Q: What does PET-MAD-S 1.6 (machine-learned potential) give for V11Mo (Immm)?
A: The volume of the conventional unit cell is 328.3 Å³, the number of formula units Z is 2 and the volume per atom is 13.68 Å³.

Task: estimate the r²SCAN result for Ta4AuC2Sb (P-6m2).
Answer: unit cell volume (8 atoms) 122.3 Å³ and volume per atom 15.29 Å³

Task: estimate the GGA-PBEsol result for NaN3 (R-3m).
Answer: unit-cell volume (hexagonal axes, 12 atoms) 175.7 Å³

Task: estimate the r²SCAN result for CaPt2Al2 (I4/mmm).
Answer: volume of the unit cell (Z = 2) 187.1 Å³

Q: What does PET-OMat-S (machine-learned potential) give for GdScTe2 (R-3m)?
A: The conventional cell volume (hexagonal axes, 12 atoms) is 336.9 Å³.

Task: estimate the r²SCAN result for NaNbSi2O7·3H2O (P1).
Answer: unit cell volume 389.2 Å³, number of atoms in the cell 40 and volume per atom 9.730 Å³

Task: estimate the SevenNet-0 (machine-learned potential) result for Cs2FI (P4/mbm).
Answer: unit cell volume (Z = 2) 365.9 Å³ and volume per atom 45.73 Å³

Task: estimate the GGA-PBEsol result for Zr5Sn3 (P63/mcm).
Answer: cell volume (Z = 2) 353.4 Å³

Task: estimate the HSE result for MgCd3SeSTe2 (Cm).
Answer: unit cell volume 485.6 Å³ and number of atoms in the cell 16

Q: What does vdW-DF2 give for Sn2CAs4 (Aea2)?
A: The volume of the unit cell is 913.6 Å³ and the number of atoms in the cell is 28.

Q: What does HSE03+SOC give for BaZnGa (Imm2)?
A: The unit-cell volume is 323.6 Å³ and the number of formula units Z is 4.

Q: What does PET-MAD-S 1.6 (machine-learned potential) give for Nb2W2CN3 (Cmmm)?
A: The volume of the conventional unit cell is 170.9 Å³, the number of atoms in the cell is 16 and the volume per atom is 10.68 Å³.

Task: estimate the HSE result for Rb2SeSO5 (P1).
Answer: unit-cell volume (9 atoms) 197.9 Å³ and volume per atom 21.98 Å³

Q: What does r²SCAN give for RbNaPb2Sb2 (P3m1)?
A: The volume of the unit cell is 220.5 Å³ and the number of formula units Z is 1.

Q: What does CHGNet 0.3.0 (machine-learned potential) give for SiO2 (Ima2)?
A: The cell volume V (Z = 8) is 441.6 Å³.

Q: What does LDA give for CsNa2CuTe2 (P4mm)?
A: The unit cell volume (Z = 1) is 196.6 Å³.

Task: estimate the r²SCAN result for Bi3O4Cl (C2/c).
Answer: conventional cell volume 610.9 Å³ and number of formula units Z 4

Q: What does PET-OMAD-S+D3(BJ) (machine-learned potential) give for rock-salt MgS (Fm-3m)?
A: The unit cell volume is 133.6 Å³, the number of atoms in the cell is 8 and the volume per atom is 16.70 Å³.

Task: estimate the r²SCAN result for beta-Ge3N4 (P63/m).
Answer: cell volume 172.6 Å³ and number of formula units Z 2

Task: estimate the r2SCAN+rVV10 result for C6HCl2N3O6 (C2).
Answer: unit cell volume 470.3 Å³ and number of formula units Z 2

Q: What does GGA-PBEsol give for ZrTa2C3 (Immm)?
A: The unit cell volume (Z = 2) is 137.7 Å³.

Task: estimate the GGA-PBEsol result for ordered Hg0.8Cd0.2Se0.2Te0.8 (R3m).
Answer: conventional cell volume (hexagonal axes) 1005 Å³ and number of atoms in the cell 30

Q: What does r²SCAN give for Ti5WRu4 (P4/mmm)?
A: The unit cell volume (10 atoms) is 147.2 Å³.

Q: What does GGA-PBE give for IrPdSi2 (Pmn21)?
A: The unit cell volume is 117.9 Å³ and the number of atoms in the cell is 8.